Simulation summary

We ran r2SCAN meta-GGA on CoRhGa₂ (P4/mmm) and found that its DOS at the Fermi level is 0.34 per eV per atom. When MgWO₄ (C2/m) is calculated with r2SCAN meta-GGA, the modulus of rigidity (G) is 28 GPa and the Young's modulus of elasticity is 76 GPa. When Ta₂MoN₅ (Cmcm) is calculated with r2SCAN meta-GGA, the density is 8.73 g cm⁻³, the E_hull (compound itself excluded from the hull) is 139 meV per atom, the E_coh per atom is 6.56 eV/atom and the density of states at the Fermi energy is 0.23 per eV per atom. We ran r2SCAN meta-GGA on Fe₂IrSi (Immm) and found that its real part of the dielectric constant at a wavelength of 633 nm is 1.3 and its imaginary part of the relative permittivity at 633 nm is 19. When NiRh₆Al₅ (Cmmm) is calculated with r2SCAN meta-GGA, the bulk modulus B_0 is 215 GPa. When TaNbZn₄ (F-43m) is calculated with r2SCAN meta-GGA, the ⟨q_Bader⟩(Ta) is 0.61 e, the ⟨q_Bader⟩(Nb) is 0.70 e and the ⟨q_Bader⟩(Zn) is -0.33 e. We ran r2SCAN meta-GGA on FeRhAs₄ (P2/m) and found that its elastic stiffness C44 is 71.3 GPa, its elastic stiffness C55 is 135 GPa, its elastic stiffness C66 is 126 GPa, its elastic stiffness C15 is -6.3 GPa, its elastic stiffness C25 is -16.4 GPa and its elastic stiffness C35 is 11.1 GPa. We ran HSE06 hybrid DFT on Tl on Zr's site in amorphous ZrO2 (remark: this method failed its lab check; a learned potential made the glass) and found that its SD of the (0/-1) level above E_V over sites is 0.26 eV, its SD of the (-1/-2) level above E_V over sites is 0.57 eV, its SD of the (-2/-3) level above E_V over sites is 0.40 eV and its SD of the (-1/-3) level above E_V over sites is 0.42 eV. When the (110) surface of LiGaSi2O6 (C2/c) (ending in O over GaO) is calculated with r2SCAN meta-GGA, the calculated surface band gap is 4.75 eV. We ran r2SCAN+rVV10 on Pr₆SiP₄ (Cmcm) (remark: 4f moments left out; the magnetic order is undecided) and found that its largest site-resolved magnetic moment is 0.08 Bohr magnetons, its magnetisation μ_0M is 0.03 T and its magnitude of the spin polarization at the Fermi level is 3 %. When electrons in the conduction band of cubic antiperovskite Sr₃SnO is calculated with r2SCAN+SOC (remark: The undoped crystal's own electrons and holes change the coefficient by 10 μV/K or more up to 10¹⁹ per cm³ at 300 K, up to 10¹⁹ at 600 K and up to 10²⁰ at 900 K, and the second set's often at heavier doping and lower temperature too. Those values, of which some even have their sign reversed, hang on the gap, and on giving electrons and holes the same relaxation time. r2SCAN usually makes a gap too narrow. HSE06 gives these bands no gap), the S (600 K, doping 1e+18 cm⁻³) is -12 μV K⁻¹, the S (600 K, doping 1e+19 cm⁻³) is -85 μV K⁻¹ and the S (600 K, doping 1e+20 cm⁻³) is -96 μV K⁻¹. We ran r2SCAN meta-GGA on MgRhIn5 (P4/mmm) and found that its modulus of rigidity (G) is 8.9 GPa, its Young's modulus of elasticity is 25.6 GPa, its Poisson's ratio (μ) is 0.43, its density is 7.39 g cm⁻³, its bulk modulus −V(∂P/∂V) is 63.4 GPa and its elastic anisotropy index Aᵁ is 6.2.